r²SCAN + spin-orbit coupling predicts that VCrNiIr (space group Pmmm) has a magneto-crystalline anisotropy energy density K_MCA of 2.04 MJ/m³, a magnetocrystalline energy of 0.32 meV per magnetic atom, a magnetic hardness parameter √(K/(μ₀M_s²)) of 4.88, a theoretical (BH)_max of 21 kJ/m³ and a spin-only magnetisation of 0.33 T.
r²SCAN + spin-orbit coupling predicts that Ti₄FeCo₃ (space group P4/mmm) has a magneto-crystalline anisotropy energy density K_MCA of -0.012 MJ/m³ and a spin-only magnetisation of 0.30 T.
r²SCAN + spin-orbit coupling gives Nb3CrGa2C2 (space group P3m1) a magneto-crystalline anisotropy energy density K_MCA of -0.27 MJ/m³, a magnetocrystalline energy of -0.19 meV per magnetic atom and a spin-only magnetisation of 0.23 T.
r²SCAN + spin-orbit coupling gives LaMn₂Si₂ (space group I4/mmm) a magneto-crystalline anisotropy energy density K_MCA of 0.50 MJ/m³ and a magnetocrystalline energy of 0.14 meV per magnetic atom.